Calculated properties

Zn2Au4Sr2Ba3 in P-3m1; r²SCAN+rVV10; ρλ along the worst axis 37.7 ×10⁻¹⁶ Ω m²
CaFe2O10P2 in Fddd; r²SCAN+U; ρλ along the worst axis 748 ×10⁻¹⁶ Ω m²; spin polarization P of the electric current 100 %
Y4ZnInO in Cmcm; r2SCAN; ρλ along the worst axis 51.6 ×10⁻¹⁶ Ω m²
Cr4MnTe8 in R-3m; r²SCAN+rVV10; ρλ along the worst axis 69.8 ×10⁻¹⁶ Ω m²; spin polarization P of the electric current 17 %
IrCr2MnO8 in Cmmm; r²SCAN+U; ρλ along the worst axis 95.6 ×10⁻¹⁶ Ω m²; spin polarization P of the electric current 96 %
Ir3Rh3Co2 in Immm; r2SCAN; ρλ along the worst axis 7.53 ×10⁻¹⁶ Ω m²; spin polarization P of the electric current -11 %
V3Ti4 in P21/m; r2SCAN; ρλ along the worst axis 22.5 ×10⁻¹⁶ Ω m²
Ga3Ba3Si in Imm2; r2SCAN; ρλ along the worst axis 160 ×10⁻¹⁶ Ω m²; spin polarization P of the electric current 13 %
Al5Pt3Ba in Cmcm; r2SCAN; ρλ along the worst axis 51.0 ×10⁻¹⁶ Ω m²
In4IrRh2 in R-3m; r2SCAN; ρλ along the worst axis 26.0 ×10⁻¹⁶ Ω m²
Y4RhAl3 in Pmm2; r2SCAN; ρλ along the worst axis 63.5 ×10⁻¹⁶ Ω m²; spin polarization P of the electric current 5 %
Ca6Pt2Ag in Immm; r2SCAN; ρλ along the worst axis 29.0 ×10⁻¹⁶ Ω m²
Ga5CoDy in P4/mmm; r2SCAN; ρλ along the worst axis 28.6 ×10⁻¹⁶ Ω m²
Zn6AgMg2 in C2/m; r2SCAN; ρλ along the worst axis 16.5 ×10⁻¹⁶ Ω m²
NiCu2Se4 in P-1; r2SCAN; ρλ along the worst axis 32.0 ×10⁻¹⁶ Ω m²; spin polarization P of the electric current 14 %
SnAgSi2Te6 in C2/c; r²SCAN+rVV10; ρλ along the worst axis 97.6 ×10⁻¹⁶ Ω m²